PbSnO3 in R3m
functional: MACE-MPA-0 (machine-learned potential)
cell volume (hexagonal axes): 215.9 Å³
number of atoms in the cell: 15

CsCdInTe3 in C2/c
functional: vdW-DF3-opt2
cell volume (Z = 16): 3857 Å³
volume per atom: 40.18 Å³

Heusler MnCo2Sb in Fm-3m
functional: DFT-PBEsol
cell volume (16 atoms): 209.0 Å³

ordered ZnS0.4Se0.6 in R3m
functional: Stillinger-Weber (force field)
cell volume (hexagonal axes, 30 atoms): 647.9 Å³